compound & space group & theory & remark & result \\
\hline
Sr2AuZn & #11 & r²SCAN & - & elastic modulus c44 13.9 GPa; elastic modulus c55 12.1 GPa; elastic modulus c66 16.9 GPa; elastic modulus c15 3.8 GPa; elastic modulus c25 0.3 GPa; elastic modulus c35 -2.7 GPa \\
In2SnTe & I-42d & r²SCAN+rVV10 & - & elastic modulus c11 52.2 GPa; elastic modulus c12 32.7 GPa; elastic modulus c13 31.0 GPa; elastic modulus c33 54.9 GPa; elastic modulus c44 22.3 GPa; elastic modulus c66 23.9 GPa \\
Ba3Pt4As4 & #71 & r²SCAN & - & elastic modulus c44 41.3 GPa; elastic modulus c55 26.7 GPa; elastic modulus c66 29.9 GPa \\
Zn(IO3)2 (zinc iodate) & #4 & r²SCAN & - & elastic modulus c46 0.8 GPa \\
Zn4Ga3 & #71 & r²SCAN & elastically unstable & elastic modulus c11 98.8 GPa; elastic modulus c12 44.3 GPa; elastic modulus c13 80.6 GPa; elastic modulus c22 151 GPa; elastic modulus c23 49.9 GPa; elastic modulus c33 79.8 GPa \\
NaSn4(PO4)3 & #161 & r²SCAN & - & elastic modulus c11 36.3 GPa; elastic modulus c12 7.8 GPa; elastic modulus c13 7.0 GPa; elastic modulus c33 41.9 GPa; elastic modulus c44 13.0 GPa; elastic modulus c14 3.7 GPa \\
Ba2CrO4 & #14 & r²SCAN+U & - & elastic modulus c46 -3.8 GPa \\
SrAu2Ge2 & #139 & r²SCAN & - & elastic modulus c11 133 GPa; elastic modulus c12 30.9 GPa; elastic modulus c13 63.1 GPa; elastic modulus c33 128 GPa; elastic modulus c44 31.8 GPa; elastic modulus c66 14.9 GPa \\
V2O3F2 & #2 & r²SCAN+U & - & elastic modulus c24 6.8 GPa; elastic modulus c25 -4.5 GPa; elastic modulus c26 41.3 GPa; elastic modulus c34 -9.4 GPa; elastic modulus c35 -21.9 GPa; elastic modulus c36 22.1 GPa \\
Ba2HfS4 & P21/m & r²SCAN+rVV10 & - & elastic modulus c44 13.5 GPa; elastic modulus c55 23.0 GPa; elastic modulus c66 4.9 GPa; elastic modulus c15 -13.7 GPa; elastic modulus c25 -2.0 GPa; elastic modulus c35 5.3 GPa \\
SrRuO3 (SRO) & #12 & r²SCAN & - & elastic modulus c44 64.5 GPa; elastic modulus c55 74.6 GPa; elastic modulus c66 57.7 GPa; elastic modulus c15 -0.2 GPa; elastic modulus c25 -7.7 GPa; elastic modulus c35 28.2 GPa \\
Ti7O13 & #2 & r²SCAN+U & - & elastic modulus c44 82.5 GPa; elastic modulus c55 105 GPa; elastic modulus c66 101 GPa; elastic modulus c14 -13.8 GPa; elastic modulus c15 -11.3 GPa; elastic modulus c16 -28.5 GPa \\
Ti6CuTe2 & P-62m & r²SCAN & - & elastic modulus c11 221 GPa; elastic modulus c12 98.8 GPa; elastic modulus c13 74.5 GPa; elastic modulus c33 188 GPa; elastic modulus c44 65.3 GPa \\
CaPdGeO5 & C2/c & r²SCAN & elastically unstable & elastic modulus c46 47.5 GPa \\
Ag2GaBSe4 & #82 & r²SCAN & - & elastic modulus c11 93.6 GPa; elastic modulus c12 56.4 GPa; elastic modulus c13 57.2 GPa; elastic modulus c33 76.3 GPa; elastic modulus c44 9.6 GPa; elastic modulus c66 29.4 GPa \\
AgCu2TaS4 & I-42m & r²SCAN & - & elastic modulus c11 94.6 GPa; elastic modulus c12 63.9 GPa; elastic modulus c13 66.3 GPa; elastic modulus c33 95.7 GPa; elastic modulus c44 20.0 GPa; elastic modulus c66 24.2 GPa \\
Zr11VO24 & P1 & r²SCAN+U & - & elastic modulus c45 4.9 GPa; elastic modulus c46 2.0 GPa; elastic modulus c56 -12.4 GPa \\
BaSrZn2O2Te2 & P3m1 & r²SCAN & - & elastic modulus c11 93.8 GPa; elastic modulus c12 43.4 GPa; elastic modulus c13 26.2 GPa; elastic modulus c33 72.8 GPa; elastic modulus c44 22.9 GPa; elastic modulus c14 -2.2 GPa \\
La4PNSe2 & #10 & r²SCAN+rVV10 & - & elastic modulus c46 19.7 GPa \\
Ca3BiAs & #59 & r²SCAN+rVV10 & - & elastic modulus c11 83.9 GPa; elastic modulus c12 20.4 GPa; elastic modulus c13 38.4 GPa; elastic modulus c22 72.2 GPa; elastic modulus c23 18.5 GPa; elastic modulus c33 65.3 GPa \\
LaY2Se3 & #71 & r²SCAN+rVV10 & - & elastic modulus c11 130 GPa; elastic modulus c12 22.3 GPa; elastic modulus c13 95.9 GPa; elastic modulus c22 203 GPa; elastic modulus c23 23.1 GPa; elastic modulus c33 132 GPa \\
BaSi2O2N2 & Cmc21 & r²SCAN & elastically unstable & elastic modulus c44 109 GPa; elastic modulus c55 66.2 GPa; elastic modulus c66 -2.9 GPa \\
CaLaMnTiO6 & #7 & r²SCAN+U & - & elastic modulus c44 100 GPa; elastic modulus c55 99.8 GPa; elastic modulus c66 -111 GPa; elastic modulus c15 -11.9 GPa; elastic modulus c25 6.3 GPa; elastic modulus c35 -8.7 GPa \\
RhPS & Pca21 & r²SCAN & - & elastic modulus c11 382 GPa; elastic modulus c12 67.1 GPa; elastic modulus c13 69.5 GPa; elastic modulus c22 363 GPa; elastic modulus c23 65.5 GPa; elastic modulus c33 390 GPa \\